First-principles data

r2SCAN+rVV10 run on GeTeSe [P1, #1] finished: energy above hull = 65 meV/atom, cohesive energy = 3.20 eV/atom, density = 5.13 g/cm³, formation energy with spin-orbit coupling = -0.108 eV/atom [experiment: GeTeSe (β): density = 5.2 g/cm³ (after shock compression)]
r2SCAN+rVV10 run on KI4 [P1] finished: daylight through a 10 nm film = 83 %, width of hyperbolic range = 2.59 eV, mean interband ε2 from 800 to 2500 nm = 0.94
DFT (LDA) run on WTa5Ti2 [P-4m2, #115] finished: density of states within about 0.2 eV of the Fermi level = 1.039 states/eV per atom
DFT (r2SCAN) run on La8Zn2Si [C2/m, #12] finished: states at the Fermi level per eV per atom of its element (La 5d) = 0.99, states at the Fermi level per eV per atom of its element (La 4f) = 0.12, states at the Fermi level per eV per atom of its element (Zn 3d) = 0.016, states at the Fermi level per eV per atom of its element (Si 3p) = 0.26
DFT (r2SCAN) run on hydrogen interstitial at the TiSi(010)/Si(110) interface, 0.8 x 10^14 cm^-2 (remark: the contact is strongly strained; an idealized interface; this method failed its lab check) finished: segregation energy (from the interior of Si) = -1.79 eV, segregation energy (from the interior of TiSi) = -0.39 eV
DFT (r2SCAN) run on Ti4AuGaN2 [P-6m2, #187] finished: volume = 13.1 Å³ per atom
r2SCAN+rVV10 run on Ca3Se2S [Immm, #71] finished: rms displacement along one axis at 0 K (Ca) = 0.051 Å, rms displacement along one axis at 0 K (Se) = 0.042 Å, rms displacement along one axis at 0 K (S) = 0.053 Å
DFT (r2SCAN) run on Ca6AgIn5 [P2/m, #10] finished: electrons per atom (filled shells, Ag 4d) = 9.9, band centre from the Fermi level (filled shells, Ag 4d) = -4.72 eV, electrons per atom (filled shells, In 5s) = 1.6, band centre from the Fermi level (filled shells, In 5s) = -5.28 eV, electrons per atom (filled shells, In 5p) = 2.8, band centre from the Fermi level (filled shells, In 5p) = -1.54 eV
DFT (r2SCAN) run on Sc(AsF6)F2 [P2_12_12_1, #19] finished: density = 3.09 g/cm³, energy above competing phases = 0 meV/atom, cohesive energy = 4.43 eV/atom
DFT (r2SCAN) run on TaNb3(PO4)6 [R3, #146] finished: effective density of valence states at 300 K = 4.8e+20 per cm³, distance to the next valence band of its spin = 0.01 eV
hybrid DFT (HSE06) run on Zn4SeSPo2 [I-4, #82] finished: theoretical band gap = 1.24 eV
hybrid DFT (HSE06) run on MgHf4N5 [Immm] finished: energy of formation = -1.68 eV per atom
r2SCAN+U run on RbBe2VF8 [R-3] finished: energy of formation = -3.36 eV per atom
DFT (r2SCAN) run on HfAs8O18 [C2/c, #15], electron self-trapping finished: trapping energy = 1.23 eV, level below conduction band = 3.48 eV, distortion energy = 2.25 eV, hopping barrier = 0.94 eV
r2SCAN+rVV10 run on Sr3B2Se6 [C2/c, #15] finished: rms displacement at 298 K (Se, a) = 0.119 Å, rms displacement at 298 K (Se, b) = 0.101 Å, rms displacement at 298 K (Se, c) = 0.109 Å
r2SCAN+rVV10 with HSE06 band edges run on alpha-Bi2O2(SeO3) [Aem2, #39], Mg on the Bi site, Wyckoff 4c, x = 0.38, y = 0.25, z = 0.47 (remark: further charges may be stable) finished: zero phonon line (electron capture at charge 0) = 3.35 eV, relaxation energy (electron capture at charge 0) = 1.26 eV, mean phonon energy (electron capture at charge 0) = 40 meV, lower bound on the Huang Rhys factor (electron capture at charge 0) = 31.2, classical barrier to nonradiative capture (electron capture at charge 0) = 0.86 eV, emission peak if radiative (electron capture at charge 0) = 2.08 eV
rev-vdW-DF2 run on MoZr3Se6Te2 [P3m1], at 4.5 GPa finished: density of states within about 0.4 eV of the Fermi level = 0.373 states/eV per atom
r2SCAN+rVV10 run on F-43m GaN(110) on Ia-3 Y2O3(110) finished: work of separation = 1.63 J/m², shortest distance across = 1.86 Å, interface dipole = 2.18 eV
r2SCAN+rVV10 run on C16H14N6O [P-1] finished: mean electron mass = 8.50 electron masses
DFT (r2SCAN) run on Ti2Mn2Ir2GaGe [P-4m2, #115] finished: reflectance (450 nm) = 47 %, reflectance (550 nm) = 49 %, reflectance (633 nm) = 48 %, reflectance (650 nm) = 48 %
r2SCAN+rVV10 run on SrBr2 [Pnma] finished: vibrational free energy (50 K) = 17 meV/atom, vibrational free energy (100 K) = 10 meV/atom, vibrational free energy (200 K) = -20 meV/atom, vibrational free energy (298 K) = -62 meV/atom, vibrational free energy (600 K) = -234 meV/atom, vibrational free energy (1000 K) = -522 meV/atom
r2SCAN+rVV10 run on scheelite-type potassium tetraoxorhenate(VII) finished: energy of formation = -2.06 eV per atom [experiment: formation enthalpy = -264.02 kcal/mol (298 K)]
r2SCAN+rVV10 run on C5H5NO3SZn [P21/c] finished: bulk modulus = 17 GPa
DFT (PBEsol) run on In2GaAlSb2As2 [Cm, #8], -1.6% strain applied along the [001] axis finished: volume = 28.2 Å³ per atom